Computed values

- monoclinic C₉H₁₈N₄O₅ in P2₁, monoclinic: r2SCAN+rVV10 m_e* (6° from a*) 3.0 m_e, effective electron mass at 6° to the c direction 9.9 m_e, electron effective mass along b 28 m_e
- rhombohedral ThLiNSe in R3̄m, rhombohedral: DFT-r2SCAN electron eff. mass (ab plane) 0.72 m_e, electron m* (∥ c) 0.52 m_e
- monoclinic MoPaCr₂O₈ in C2, monoclinic: r2SCAN+U electron effective mass along b 1.2 m_e, m_e* (19° from [100]) 1.4 m_e, m_e* at 19° from the ab-plane normal 4.3 m_e
- rhombohedral Au₃CuTe₂ in R3̄m, rhombohedral: r2SCAN+rVV10 electron eff. mass (ab plane) 0.31 m_e, electron m* (∥ c) 0.14 m_e
- Tl3Mg2NpSe6 in C2/m: r2SCAN+rVV10 m_e* at 12° from the ab-plane normal 1.2 m_e, electron effective mass along b 2.0 m_e, m_e* (12° from [100]) 10 m_e
- orthorhombic In₂Cs₂As₂O₇ in Imm2, orthorhombic: DFT-r2SCAN electron effective mass along b 1.0 m_e, electron m* (∥ c) 1.2 m_e, m_e*[100] 1.4 m_e
- triclinic C₁₈H₁₃BrS in P1̄, triclinic: r2SCAN+rVV10 m_e* at 21° from [101̄] 6.3 m_e, m_e* at 2° from [101] 10 m_e
- triclinic C₁₆H₂₀Br₄CdN₆O₈ in P1̄, triclinic: r2SCAN+rVV10 effective mass of electrons at an angle of 2° to the crystallographic b axis 0.74 m_e, m_e* (6° from a*) 10 m_e
- triclinic strontium molybdate(IV) (SrMoO₃) in P1̄, triclinic: r2SCAN+U effective electron mass at 45° to the c direction 0.58 m_e, electron effective mass at 2° from the normal to the ac plane 5.1 m_e, m_e* (44° from [100]) 21 m_e
- tetragonal AgRbO in I4/mmm, tetragonal: DFT-r2SCAN electron eff. mass (ab plane) 0.44 m_e, electron m* (∥ c) 4.6 m_e
- Li2IrF6 in P42/mnm: DFT-r2SCAN electron eff. mass (ab plane) 31 m_e, electron m* (∥ c) 13 m_e
- monoclinic RuIn₂K₂O₆ in C2/m, monoclinic: DFT-r2SCAN m_e*[100] 0.75 m_e, electron effective mass along b 0.89 m_e
- trigonal AsTeBr in P3m1, trigonal: r2SCAN+rVV10 electron eff. mass (ab plane) 0.21 m_e, electron m* (∥ c) 0.59 m_e
- NH4RbSO4 in Pnma: DFT-r2SCAN electron m* (∥ c) 0.49 m_e, electron effective mass along b 0.49 m_e, m_e*[100] 0.53 m_e
- orthorhombic PtKCs₂O₂ in Pnnm, orthorhombic: r2SCAN+rVV10 m_e*[100] 3.1 m_e, electron effective mass along b 3.2 m_e, electron m* (∥ c) 8.3 m_e
- Li6ZnO4 in P42/nmc: DFT-r2SCAN electron eff. mass (ab plane) 0.61 m_e, electron m* (∥ c) 0.64 m_e